First-principles data

Formula	Symmetry	Case	experimental value	Theory	Result
BaSc2As2	I4/mmm	-	-	HSE	minimum optical phonon frequency ω_min at the Γ point (imaginary modes negative) 55.47 cm⁻¹
CuNb2S5O	P1	+1.5% uniaxial strain along [010]	-	r²SCAN	minimum optical phonon frequency ω_min at the Γ point (imaginary modes negative) 87.25 cm⁻¹
Ta2AgCl12	P-1	-	-	rVV10	minimum optical phonon frequency ω_min at the Γ point (imaginary modes negative) 37.22 cm⁻¹
TaNb2Cr2Mo	Cmmm	-	-	HSE12	minimum optical phonon frequency ω_min at the Γ point (imaginary modes negative) 74.63 cm⁻¹
Sn2C	Fm-3m	-	-	GGA-PBEsol	minimum optical phonon frequency ω_min at the Γ point (imaginary modes negative) -90.80 cm⁻¹
ordered TiS0.5Se1.5	C2/m	on the lattice of Hf2SSe3	-	rVV10	minimum optical phonon frequency ω_min at the Γ point (imaginary modes negative) -99.95 cm⁻¹
RaS2	C2/c	+1.6% biaxial strain in the (001) plane	-	HISS	minimum optical phonon frequency ω_min at the Γ point (imaginary modes negative) 52.61 cm⁻¹
ordered WGe0.2Si0.8	P4/mmm	-	-	PET-MAD-S 1.6 (machine-learned potential)	minimum optical phonon frequency ω_min at the Γ point (imaginary modes negative) 64.13 cm⁻¹
IrNi5Cu4	P4/mmm	-	-	PET-OMat-S (machine-learned potential)	minimum optical phonon frequency ω_min at the Γ point (imaginary modes negative) 57.10 cm⁻¹
CaMn2O8	P-3m1	-	-	PET-OMat-S+D3(BJ) (machine-learned potential)	minimum optical phonon frequency ω_min at the Γ point (imaginary modes negative) 32.33 cm⁻¹
Nb2Ni3Co	R-3m	-	-	r²SCAN	minimum optical phonon frequency ω_min at the Γ point (imaginary modes negative) -25.46 cm⁻¹
RbAsS2	Cc	+2% biaxial strain in the (010) plane	-	GGA-PBEsol	minimum optical phonon frequency ω_min at the Γ point (imaginary modes negative) 29.62 cm⁻¹; orientationally averaged electronic relative permittivity εr,∞ 4.283; static refractive index n(0) averaged over directions 2.069
K2Li3I5	C2/m	+3.6% shear strain between [001] and [010]	-	GGA-PBEsol	minimum optical phonon frequency ω_min at the Γ point (imaginary modes negative) 34.51 cm⁻¹
ordered Ba0.5Sr0.5O2	Cmmm	-1% biaxial strain in the (100) plane	-	DFT-LDA	minimum optical phonon frequency ω_min at the Γ point (imaginary modes negative) -135.4 cm⁻¹; orientationally averaged electronic relative permittivity εr,∞ 3.601; static refractive index n(0) averaged over directions 1.897
AlHfTaO6	P42nm	on the lattice of ScHfTaO6	-	GGA-PBEsol	minimum optical phonon frequency ω_min at the Γ point (imaginary modes negative) 41.42 cm⁻¹; orientationally averaged electronic relative permittivity εr,∞ 4.816; static refractive index n(0) averaged over directions 2.195; birefringence (ne − no) 0.143
SrCr2C2	I4/mmm	+1% biaxial strain in the (001) plane, other dimensions held	-	r²SCAN	minimum optical phonon frequency ω_min at the Γ point (imaginary modes negative) 71.19 cm⁻¹
pyrite-type SiO2	Pa-3	at 1.5 GPa	-	BKS (force field)	minimum optical phonon frequency ω_min at the Γ point (imaginary modes negative) 308.4 cm⁻¹
ordered ScOCl0.5Br0.5	P4mm	-	-	SOGGA	minimum optical phonon frequency ω_min at the Γ point (imaginary modes negative) 51.89 cm⁻¹; orientationally averaged electronic relative permittivity εr,∞ 4.583; static refractive index n(0) averaged over directions 2.141; birefringence (ne − no) -0.304
In2Al5As6Sb	R3m	-0.75% biaxial strain in the (0001) plane	-	r²SCAN	minimum optical phonon frequency ω_min at the Γ point (imaginary modes negative) 27.58 cm⁻¹
elpasolite Cs2NaInCl6	-	-	-	GGA-PBEsol	minimum optical phonon frequency ω_min at the Γ point (imaginary modes negative) 24.03 cm⁻¹
Zr2TiCu2In3	Amm2	-	-	PET-OMat-S (machine-learned potential)	minimum optical phonon frequency ω_min at the Γ point (imaginary modes negative) 67.67 cm⁻¹
YCu2GeAs	I4mm	-	-	r²SCAN	minimum optical phonon frequency ω_min at the Γ point (imaginary modes negative) -55.67 cm⁻¹
Mg2C3	C2/m	+3% biaxial strain in the (100) plane, other dimensions held	-	HISS	minimum optical phonon frequency ω_min at the Γ point (imaginary modes negative) 213.2 cm⁻¹
Ag3CuIn2	Pm	+1.5% shear strain between [001] and [010]	-	GGA-PBEsol	minimum optical phonon frequency ω_min at the Γ point (imaginary modes negative) 60.30 cm⁻¹
ordered Cd0.4Hg0.4Zn0.2S	R3m	-	-	PET-OMAD-S (machine-learned potential)	minimum optical phonon frequency ω_min at the Γ point (imaginary modes negative) 20.07 cm⁻¹
SiC	Imm2	at 5 GPa	SiC (phase not stated) at ambient pressure: thermal conductivity = 4.9 W/(cm K), or 490 W/(m K) (substrate)	r²SCAN	minimum optical phonon frequency ω_min at the Γ point (imaginary modes negative) 263.3 cm⁻¹; average κL at 300 K 248.4 W m⁻¹ K⁻¹; isotopically pure lattice thermal conductivity κ_pure at 300 K, averaged over x, y and z 272.6 W m⁻¹ K⁻¹
MgNb2Ti	P4/mmm	-	-	MACE-MPA-0 (machine-learned potential)	minimum optical phonon frequency ω_min at the Γ point (imaginary modes negative) 83.34 cm⁻¹
AgCu3Pt2	P3m1	-	-	EAM (force field)	minimum optical phonon frequency ω_min at the Γ point (imaginary modes negative) 32.88 cm⁻¹
HfAuAgZn	F-43m	-	-	PET-OMat-S (machine-learned potential)	minimum optical phonon frequency ω_min at the Γ point (imaginary modes negative) 94.56 cm⁻¹
CdPbSSe	R3m	on the lattice of MgPbSSe	-	GGA-PBEsol	minimum optical phonon frequency ω_min at the Γ point (imaginary modes negative) 72.41 cm⁻¹
ZrNb5	Cmmm	at 7.5 GPa	-	MACE-MPA-0 (machine-learned potential)	minimum optical phonon frequency ω_min at the Γ point (imaginary modes negative) 94.64 cm⁻¹
LaIr	R-3m	-	-	optB88-vdW	minimum optical phonon frequency ω_min at the Γ point (imaginary modes negative) 66.21 cm⁻¹